| Crystal | Space group | Theory | Remark | Result |
|---|---|---|---|---|
| CrNiP | Pnma | PBEsol+DMFT | not the ground state | electronic specific-heat coefficient γ 33.90 mJ/(mol K²) |
| La3Pt8Sn | R3m | r2SCAN meta-GGA | - | E above hull 46 meV per atom; crystal binding energy relative to isolated atoms 6.05 eV per atom; electronic density of states at the Fermi level N(EF) 0.55 per eV per atom; band value of the electronic specific heat coefficient 15.5 mJ/(mol K²); theoretical density 14.62 g/cm^3; formation energy with SOC -0.971 eV per atom |
| ScZrNi10 | Pmmm | r2SCAN meta-GGA | - | E above hull 22 meV per atom; crystal binding energy relative to isolated atoms 4.95 eV per atom; electronic density of states at the Fermi level N(EF) 0.72 per eV per atom; band value of the electronic specific heat coefficient 20.3 mJ/(mol K²); theoretical density 8.01 g/cm^3 |
| NaSr2IO6 | P21/c | r2SCAN meta-GGA | - | heat capacity at constant volume (50 K) 40 J/(mol K); heat capacity at constant volume (100 K) 93 J/(mol K); heat capacity at constant volume (200 K) 159 J/(mol K); heat capacity at constant volume (298 K) 195 J/(mol K); heat capacity at constant volume (600 K) 232 J/(mol K); heat capacity at constant volume (1000 K) 243 J/(mol K) |
| Fe-P glass (25 at.% P, balance Fe) | - | r2SCAN meta-GGA | a learned potential made the glass | S_vib(300 K) 3.32 k_B per atom; zero-point vibrational energy 41.1 meV per atom |
| SrCaMgBi2 | Cmc21 | r2SCAN+rVV10 | - | heat capacity at constant volume (50 K) 60.0 J/(mol K); heat capacity at constant volume (100 K) 95.5 J/(mol K); heat capacity at constant volume (200 K) 115.5 J/(mol K); heat capacity at constant volume (298 K) 120.5 J/(mol K); heat capacity at constant volume (600 K) 123.5 J/(mol K); heat capacity at constant volume (1000 K) 124.5 J/(mol K) |
| MoPt | P4/mmm | r2SCAN meta-GGA | - | entropy at 298.15 K 73.56 J/(mol K) |
| Ca4Pd2Cu | Cm | r2SCAN meta-GGA | - | E above hull 60 meV per atom; crystal binding energy relative to isolated atoms 3.34 eV per atom; electronic density of states at the Fermi level N(EF) 0.38 per eV per atom; band value of the electronic specific heat coefficient 6.30 mJ/(mol K²); theoretical density 3.92 g/cm^3 |